{"formula": "orthorhombic lutetium manganite", "xc": "r²SCAN+U", "effective DOS Nv (T = 300 K) [cm⁻³]": 1.1e+20, "E(VB) − E(VB−1) in the spin channel of the valence-band maximum [eV]": 0.59, "depth of the opposite-spin valence-band top below the VBM [eV]": 1.75}
{"formula": "PtAg5Cl12", "sg": "#2", "xc": "r²SCAN+rVV10", "effective DOS Nv (T = 300 K) [cm⁻³]": 1.4e+20, "E(VB) − E(VB−1) in the spin channel of the valence-band maximum [eV]": 0.02, "depth of the opposite-spin valence-band top below the VBM [eV]": 0.12}
{"formula": "Mn3K2O7", "sg": "#2", "xc": "r²SCAN+U", "effective DOS Nv (T = 300 K) [cm⁻³]": 7.3e+20, "E(VB) − E(VB−1) in the spin channel of the valence-band maximum [eV]": 0.00, "depth of the opposite-spin valence-band top below the VBM [eV]": 0.53}
{"formula": "CrFe4Li3O8", "sg": "#12", "xc": "r²SCAN+U", "effective DOS Nv (T = 300 K) [cm⁻³]": 7.1e+19, "E(VB) − E(VB−1) in the spin channel of the valence-band maximum [eV]": 1.15, "depth of the opposite-spin valence-band top below the VBM [eV]": 0.25}
{"formula": "Cs3Sc2CrTe6", "sg": "C2/m", "xc": "r²SCAN+rVV10", "effective DOS Nv (T = 300 K) [cm⁻³]": 1.2e+19, "E(VB) − E(VB−1) in the spin channel of the valence-band maximum [eV]": 0.00, "depth of the opposite-spin valence-band top below the VBM [eV]": 0.07}
{"formula": "NaInWF6", "sg": "P-31c", "xc": "r²SCAN+U", "effective DOS Nv (T = 300 K) [cm⁻³]": 6.6e+19, "E(VB) − E(VB−1) in the spin channel of the valence-band maximum [eV]": 0.18, "depth of the opposite-spin valence-band top below the VBM [eV]": 1.12}
{"formula": "IrAcF7", "sg": "#4", "xc": "DFT-r2SCAN", "effective DOS Nv (T = 300 K) [cm⁻³]": 1.6e+21, "E(VB) − E(VB−1) in the spin channel of the valence-band maximum [eV]": 0.00, "depth of the opposite-spin valence-band top below the VBM [eV]": 0.26}
{"formula": "CrIn3Li3Cl8", "sg": "#12", "xc": "r²SCAN+U", "effective DOS Nv (T = 300 K) [cm⁻³]": 2e+20, "E(VB) − E(VB−1) in the spin channel of the valence-band maximum [eV]": 0.76, "depth of the opposite-spin valence-band top below the VBM [eV]": 1.07}
{"formula": "LiCrV2O7", "sg": "C2", "xc": "r²SCAN+U", "effective DOS Nv (T = 300 K) [cm⁻³]": 9e+19, "E(VB) − E(VB−1) in the spin channel of the valence-band maximum [eV]": 0.11, "depth of the opposite-spin valence-band top below the VBM [eV]": 1.22}
{"formula": "NpRb2Cl4F2", "sg": "#12", "xc": "r²SCAN+rVV10", "effective DOS Nv (T = 300 K) [cm⁻³]": 1.6e+21, "E(VB) − E(VB−1) in the spin channel of the valence-band maximum [eV]": 0.00, "depth of the opposite-spin valence-band top below the VBM [eV]": 1.36}